crystal; symmetry; system; theory; remark; result
SrAlF5; P21/c; interstitial Al, in the growth that favours it most; r²SCAN with HSE06 band edges; further charges may be stable; "E_form at the VBM (q = +3) -16.03 eV; E_form at the VBM (q = +2) -8.62 eV; E_form at the VBM (q = +1) -2.71 eV"
ordered Mg0.5Zn0.5Se0.5S0.5; R3m; vacant magnesium site, in the growth that favours it most; r²SCAN with HSE06 band edges; -; "E_form at the VBM (q = +3) 2.14 eV; E_form at the VBM (q = +2) 1.62 eV; E_form at the VBM (q = +1) 2.75 eV; E_form at the VBM (q = 0) 3.00 eV; E_form at the VBM (q = -1) 3.11 eV; E_form at the VBM (q = -2) 4.56 eV"
Cu2HgSSiTe3; Cm; vacant sulfur site, in the growth that favours it most; r²SCAN+rVV10 with HSE06 band edges; -; "E_form at the VBM (q = 0) 1.05 eV; E_form at the VBM (q = -1) 1.88 eV; E_form at the VBM (q = -2) 2.72 eV"
Zn4SeS3; R3m; N on S's site, site 3a at 0 0 0.56, in the growth that favours it most; r²SCAN with HSE06 band edges; -; "E_form at the VBM (q = +1) 3.27 eV; E_form at the VBM (q = 0) 2.64 eV; E_form at the VBM (q = -1) 2.77 eV"
O4Sn3; P21/c; nitrogen on the oxygen site, site 4e at 0.1 0.2 0.72, in the growth that favours it most; r²SCAN+rVV10 with HSE06 band edges; further charges may be stable; "E_form at the VBM (q = 0) 2.42 eV; E_form at the VBM (q = -1) 3.31 eV"
AgBiP2S6; P-1; nitrogen on the sulfur site, site 2i at 0.32 0.3 0.03, in the growth that favours it most; r²SCAN+rVV10 with HSE06 band edges; further charges may be stable; "E_form at the VBM (q = +1) 3.04 eV; E_form at the VBM (q = 0) 2.68 eV; E_form at the VBM (q = -1) 2.85 eV; E_form at the VBM (q = -2) 5.16 eV; E_form at the VBM (q = -3) 7.20 eV"
Ag2CdGeSe2Te2; C2; lithium on the cadmium site, in the growth that favours it most; r²SCAN+rVV10 with HSE06 band edges; -; "E_form at the VBM (q = 0) 0.78 eV; E_form at the VBM (q = -1) 0.84 eV"
Ho3PrS6; P21/m; sulfur self-interstitial, in the growth that favours it most; r²SCAN with HSE06 band edges; further charges may be stable; "E_form at the VBM (q = 0) 1.10 eV; E_form at the VBM (q = -1) 3.54 eV; E_form at the VBM (q = -2) 5.32 eV"
Pt2S6Sn; C2/m; tin self-interstitial, in the growth that favours it most; r²SCAN+rVV10 with HSE06 band edges; further charges may be stable; "E_form at the VBM (q = +4) 0.21 eV; E_form at the VBM (q = +3) -0.04 eV; E_form at the VBM (q = +2) -0.12 eV"
GeOSr3; Pnma; germanium antisite on the oxygen site, in the growth that favours it most; r²SCAN+rVV10 with HSE06 band edges; further charges may be stable; "E_form at the VBM (q = +3) 3.75 eV; E_form at the VBM (q = +2) 3.24 eV; E_form at the VBM (q = +1) 3.09 eV; E_form at the VBM (q = 0) 3.55 eV; E_form at the VBM (q = -1) 3.98 eV; E_form at the VBM (q = -2) 4.68 eV"
beta-Zn2P2O7; C2/m; interstitial H, in the growth that favours it most; r²SCAN with HSE06 band edges; -; "E_form at the VBM (q = +1) -2.13 eV; E_form at the VBM (q = -1) 5.73 eV"
Ga5P3Se3; Pmm2; vacant phosphorus site, site 1c at 0.5 0 0.75, in the growth that favours it most; r²SCAN with HSE06 band edges; further charges may be stable; "E_form at the VBM (q = 0) 2.88 eV; E_form at the VBM (q = -1) 3.24 eV; E_form at the VBM (q = -2) 4.70 eV; E_form at the VBM (q = -3) 6.18 eV"
Bi2O9Si3; P63/m; silicon self-interstitial, in the growth that favours it most; r²SCAN with HSE06 band edges; -; E_form at the VBM (q = -3) 22.19 eV
O9V2Zn4; P21; vanadium antisite on the zinc site, site 2a at 0.28 0.7 0.39, in the growth that favours it most; r²SCAN with HSE06 band edges; -; "E_form at the VBM (q = +3) -6.13 eV; E_form at the VBM (q = +2) -4.25 eV; E_form at the VBM (q = +1) -1.95 eV; E_form at the VBM (q = 0) 1.14 eV"
zinc-blende GaAs; F-43m; As vacancy, in the growth that favours it most; r²SCAN with HSE06 band edges; -; "E_form at the VBM (q = +1) 2.10 eV; E_form at the VBM (q = 0) 2.83 eV; E_form at the VBM (q = -1) 3.73 eV; E_form at the VBM (q = -2) 4.86 eV; E_form at the VBM (q = -3) 5.67 eV"
IrSb2; P21/c; oxygen on the antimony site, site 4e at 0.16 0.64 0.32, in the growth that favours it most; r²SCAN with HSE06 band edges; -; "E_form at the VBM (q = +1) 2.59 eV; E_form at the VBM (q = 0) 3.06 eV; E_form at the VBM (q = -1) 3.20 eV"